DFT results

Sc6C2O2N (space group C2/m); DFT-r2SCAN; plasma frequency: 2.84 eV; RMS Fermi velocity: 4.23 ×10⁵ m/s; ρ·λ: 26.9 ×10⁻¹⁶ Ω m²; minimum plasma frequency: 2.61 eV; maximum plasma energy ħω_p: 3.02 eV; resistivity × MFP along the best axis: 23.6 ×10⁻¹⁶ Ω m²
V4AuGa (space group Cmmm); DFT-r2SCAN; plasma frequency: 2.22 eV; RMS Fermi velocity: 1.67 ×10⁵ m/s; ρ·λ: 18.6 ×10⁻¹⁶ Ω m²; minimum plasma frequency: 1.58 eV; maximum plasma energy ħω_p: 2.86 eV; resistivity × MFP along the best axis: 11.7 ×10⁻¹⁶ Ω m²
Pd2Ag3 (space group P21/m); DFT-r2SCAN; plasma frequency: 5.33 eV; RMS Fermi velocity: 6.70 ×10⁵ m/s; ρ·λ: 12.9 ×10⁻¹⁶ Ω m²; minimum plasma frequency: 4.56 eV; maximum plasma energy ħω_p: 6.20 eV; resistivity × MFP along the best axis: 9.11 ×10⁻¹⁶ Ω m²
Ti6Al2Ge (space group P-62m); DFT-r2SCAN; plasma frequency: 2.46 eV; RMS Fermi velocity: 2.20 ×10⁵ m/s; ρ·λ: 19.9 ×10⁻¹⁶ Ω m²; minimum plasma frequency: 1.38 eV; maximum plasma energy ħω_p: 3.79 eV; resistivity × MFP along the best axis: 8.86 ×10⁻¹⁶ Ω m²
CaMgPd4Sn2 (space group R-3m); DFT-r2SCAN; plasma frequency: 6.17 eV; RMS Fermi velocity: 8.57 ×10⁵ m/s; ρ·λ: 11.4 ×10⁻¹⁶ Ω m²; minimum plasma frequency: 5.39 eV; maximum plasma energy ħω_p: 6.53 eV; resistivity × MFP along the best axis: 10.3 ×10⁻¹⁶ Ω m²
Ta2NiPt (space group P4mm); DFT-r2SCAN; plasma frequency: 4.71 eV; RMS Fermi velocity: 5.53 ×10⁵ m/s; ρ·λ: 12.6 ×10⁻¹⁶ Ω m²; minimum plasma frequency: 3.65 eV; maximum plasma energy ħω_p: 5.16 eV; resistivity × MFP along the best axis: 10.5 ×10⁻¹⁶ Ω m²
Pd2Ag5Au2 (space group P-1); DFT-r2SCAN; plasma frequency: 6.61 eV; RMS Fermi velocity: 10.1 ×10⁵ m/s; ρ·λ: 11.8 ×10⁻¹⁶ Ω m²; minimum plasma frequency: 5.88 eV; maximum plasma energy ħω_p: 6.98 eV; resistivity × MFP along the best axis: 10.8 ×10⁻¹⁶ Ω m²
W6B4C (space group Pbam); DFT-r2SCAN; plasma frequency: 3.29 eV; RMS Fermi velocity: 3.93 ×10⁵ m/s; ρ·λ: 19.5 ×10⁻¹⁶ Ω m²; minimum plasma frequency: 2.33 eV; maximum plasma energy ħω_p: 4.45 eV; resistivity × MFP along the best axis: 11.4 ×10⁻¹⁶ Ω m²
Mg5Pd6Sn (space group Cmmm); DFT-r2SCAN; plasma frequency: 6.07 eV; RMS Fermi velocity: 7.82 ×10⁵ m/s; ρ·λ: 11.1 ×10⁻¹⁶ Ω m²; minimum plasma frequency: 5.34 eV; maximum plasma energy ħω_p: 6.46 eV; resistivity × MFP along the best axis: 10.2 ×10⁻¹⁶ Ω m²
Hf2CuGa (space group Amm2); DFT-r2SCAN; plasma frequency: 4.40 eV; RMS Fermi velocity: 4.15 ×10⁵ m/s; ρ·λ: 11.2 ×10⁻¹⁶ Ω m²; minimum plasma frequency: 3.49 eV; maximum plasma energy ħω_p: 5.29 eV; resistivity × MFP along the best axis: 8.49 ×10⁻¹⁶ Ω m²
Mg8In (space group I4/mmm); DFT-r2SCAN; plasma frequency: 6.71 eV; RMS Fermi velocity: 10.3 ×10⁵ m/s; ρ·λ: 12.1 ×10⁻¹⁶ Ω m²; minimum plasma frequency: 6.58 eV; maximum plasma energy ħω_p: 6.96 eV; resistivity × MFP along the best axis: 11.4 ×10⁻¹⁶ Ω m²
Ba7Sr2 (space group P-62m); DFT-r2SCAN; plasma frequency: 1.37 eV; RMS Fermi velocity: 2.09 ×10⁵ m/s; ρ·λ: 58.9 ×10⁻¹⁶ Ω m²; minimum plasma frequency: 1.06 eV; maximum plasma energy ħω_p: 1.85 eV; resistivity × MFP along the best axis: 32.7 ×10⁻¹⁶ Ω m²
ordered Mg0.5Zn2.5Pd2 (space group P4/mmm); DFT-r2SCAN; plasma frequency: 5.94 eV; RMS Fermi velocity: 8.03 ×10⁵ m/s; ρ·λ: 11.6 ×10⁻¹⁶ Ω m²; minimum plasma frequency: 5.02 eV; maximum plasma energy ħω_p: 6.35 eV; resistivity × MFP along the best axis: 9.95 ×10⁻¹⁶ Ω m²
Pt9InAl2 (space group P4/mmm); DFT-r2SCAN; plasma frequency: 4.28 eV; RMS Fermi velocity: 3.96 ×10⁵ m/s; ρ·λ: 11.7 ×10⁻¹⁶ Ω m²; minimum plasma frequency: 3.57 eV; maximum plasma energy ħω_p: 4.59 eV; resistivity × MFP along the best axis: 10.2 ×10⁻¹⁶ Ω m²
Co2NiInC (space group P4/mmm); DFT-r2SCAN; plasma frequency: 2.79 eV; RMS Fermi velocity: 2.44 ×10⁵ m/s; ρ·λ: 16.9 ×10⁻¹⁶ Ω m²; minimum plasma frequency: 2.34 eV; maximum plasma energy ħω_p: 2.99 eV; resistivity × MFP along the best axis: 14.2 ×10⁻¹⁶ Ω m²
Hf2CuAu (space group P4mm); DFT-r2SCAN; plasma frequency: 4.46 eV; RMS Fermi velocity: 5.04 ×10⁵ m/s; ρ·λ: 13.2 ×10⁻¹⁶ Ω m²; minimum plasma frequency: 3.71 eV; maximum plasma energy ħω_p: 4.79 eV; resistivity × MFP along the best axis: 11.4 ×10⁻¹⁶ Ω m²
ScMnGa (space group Imma); DFT-r2SCAN; plasma frequency: 3.74 eV; RMS Fermi velocity: 3.73 ×10⁵ m/s; ρ·λ: 14.4 ×10⁻¹⁶ Ω m²; minimum plasma frequency: 3.51 eV; maximum plasma energy ħω_p: 4.02 eV; resistivity × MFP along the best axis: 13.6 ×10⁻¹⁶ Ω m²
TaRh (space group P4/mmm); DFT-r2SCAN; plasma frequency: 7.48 eV; RMS Fermi velocity: 6.90 ×10⁵ m/s; ρ·λ: 6.29 ×10⁻¹⁶ Ω m²; minimum plasma frequency: 7.41 eV; maximum plasma energy ħω_p: 7.60 eV; resistivity × MFP along the best axis: 6.21 ×10⁻¹⁶ Ω m²
WMo2 (space group P-1); DFT-r2SCAN; plasma frequency: 7.63 eV; RMS Fermi velocity: 8.52 ×10⁵ m/s; ρ·λ: 7.62 ×10⁻¹⁶ Ω m²; minimum plasma frequency: 7.13 eV; maximum plasma energy ħω_p: 7.94 eV; resistivity × MFP along the best axis: 6.98 ×10⁻¹⁶ Ω m²
LaScMgSn2 (space group I-4m2); DFT-r2SCAN; plasma frequency: 2.69 eV; RMS Fermi velocity: 4.59 ×10⁵ m/s; ρ·λ: 32.3 ×10⁻¹⁶ Ω m²; minimum plasma frequency: 2.26 eV; maximum plasma energy ħω_p: 3.39 eV; resistivity × MFP along the best axis: 21.2 ×10⁻¹⁶ Ω m²
Hf5Ga2Sb (space group I4/mcm); DFT-r2SCAN; plasma frequency: 2.92 eV; RMS Fermi velocity: 2.78 ×10⁵ m/s; ρ·λ: 17.3 ×10⁻¹⁶ Ω m²; minimum plasma frequency: 2.32 eV; maximum plasma energy ħω_p: 3.18 eV; resistivity × MFP along the best axis: 15.2 ×10⁻¹⁶ Ω m²
SrNi2Ga2 (space group I4/mmm); DFT-r2SCAN; plasma frequency: 5.27 eV; RMS Fermi velocity: 5.39 ×10⁵ m/s; ρ·λ: 10.0 ×10⁻¹⁶ Ω m²; minimum plasma frequency: 4.65 eV; maximum plasma energy ħω_p: 5.55 eV; resistivity × MFP along the best axis: 8.54 ×10⁻¹⁶ Ω m²
Ti3Ta2Mo3 (space group Immm); DFT-r2SCAN; plasma frequency: 5.46 eV; RMS Fermi velocity: 3.91 ×10⁵ m/s; ρ·λ: 6.84 ×10⁻¹⁶ Ω m²; minimum plasma frequency: 5.05 eV; maximum plasma energy ħω_p: 6.17 eV; resistivity × MFP along the best axis: 5.23 ×10⁻¹⁶ Ω m²
Au13Ga2 (space group P-1); DFT-r2SCAN; plasma frequency: 5.30 eV; RMS Fermi velocity: 8.17 ×10⁵ m/s; ρ·λ: 15.1 ×10⁻¹⁶ Ω m²; minimum plasma frequency: 4.65 eV; maximum plasma energy ħω_p: 5.69 eV; resistivity × MFP along the best axis: 13.4 ×10⁻¹⁶ Ω m²
Mg5Au4Zn4 (space group I4/m); DFT-r2SCAN; plasma frequency: 5.57 eV; RMS Fermi velocity: 8.96 ×10⁵ m/s; ρ·λ: 15.3 ×10⁻¹⁶ Ω m²; minimum plasma frequency: 4.98 eV; maximum plasma energy ħω_p: 6.59 eV; resistivity × MFP along the best axis: 11.4 ×10⁻¹⁶ Ω m²
NiPtIrO6 (space group P-31c); r²SCAN+U; plasma frequency: 0.73 eV; RMS Fermi velocity: 1.43 ×10⁵ m/s; ρ·λ: 138 ×10⁻¹⁶ Ω m²; minimum plasma frequency: 0.64 eV; maximum plasma energy ħω_p: 0.78 eV; resistivity × MFP along the best axis: 126 ×10⁻¹⁶ Ω m²
CeCoGe (space group P4/nmm); DFT-r2SCAN; plasma frequency: 2.64 eV; RMS Fermi velocity: 2.03 ×10⁵ m/s; ρ·λ: 17.0 ×10⁻¹⁶ Ω m²; minimum plasma frequency: 2.20 eV; maximum plasma energy ħω_p: 2.84 eV; resistivity × MFP along the best axis: 14.4 ×10⁻¹⁶ Ω m²
NbIr3Ga2 (space group P4/mmm); DFT-r2SCAN; plasma frequency: 6.02 eV; RMS Fermi velocity: 8.55 ×10⁵ m/s; ρ·λ: 12.0 ×10⁻¹⁶ Ω m²; minimum plasma frequency: 5.86 eV; maximum plasma energy ħω_p: 6.10 eV; resistivity × MFP along the best axis: 11.1 ×10⁻¹⁶ Ω m²
Y3NiAl3Si2 (space group P-62m); DFT-r2SCAN; plasma frequency: 3.15 eV; RMS Fermi velocity: 4.39 ×10⁵ m/s; ρ·λ: 23.4 ×10⁻¹⁶ Ω m²; minimum plasma frequency: 2.73 eV; maximum plasma energy ħω_p: 3.34 eV; resistivity × MFP along the best axis: 20.5 ×10⁻¹⁶ Ω m²
K (space group Fm-3m); DFT-r2SCAN; plasma frequency: 4.25 eV; RMS Fermi velocity: 8.47 ×10⁵ m/s; ρ·λ: 23.0 ×10⁻¹⁶ Ω m²; vs experiment: K (Im-3m): plasma energy 3.94 eV (from optical plasma edge, core polarisation neglected)
La3RuSb (space group Pnma); r²SCAN+rVV10; plasma frequency: 1.73 eV; RMS Fermi velocity: 2.32 ×10⁵ m/s; ρ·λ: 40.7 ×10⁻¹⁶ Ω m²; minimum plasma frequency: 1.17 eV; maximum plasma energy ħω_p: 1.99 eV; resistivity × MFP along the best axis: 30.4 ×10⁻¹⁶ Ω m²
Ag2InAl2 (space group P4/mbm); DFT-r2SCAN; plasma frequency: 6.32 eV; RMS Fermi velocity: 9.97 ×10⁵ m/s; ρ·λ: 13.0 ×10⁻¹⁶ Ω m²; minimum plasma frequency: 6.24 eV; maximum plasma energy ħω_p: 6.35 eV; resistivity × MFP along the best axis: 12.1 ×10⁻¹⁶ Ω m²